Simulation summary

We ran GGA-PBEsol on BaCo₂O₆ [P-31m, trigonal] (remark: another spin order may be lower) and found that its total magnetic moment per formula unit is 4.00 μB.